DFT results

[r2SCAN shifted to the HSE06 gap] NpCu2K2S4 in C2/m: n (λ = 589 nm, E nearly ⊥ ab) = 2.41, refractive index along the b axis at 589 nm = 2.89, refractive index at 589 nm in a direction 5° from the a axis = 3.52
[r2SCAN shifted to the HSE06 gap] Sr2ZnUS5 in Cmc21: real part of the refractive index for E ∥ a at 589 nm = 2.98, refractive index along the b axis at 589 nm = 2.39, refractive index along the c axis at 589 nm = 2.35
[r2SCAN+U shifted to the HSE06 gap] V2MnBaLi2O8 in P-3: n⊥c (λ = 589 nm) = 2.09, refractive index along the c axis at 589 nm = 2.08
[r2SCAN+rVV10 shifted to the HSE06 gap] AgLiAt2 in P3m1: n⊥c (λ = 589 nm) = 2.30, refractive index along the c axis at 589 nm = 2.25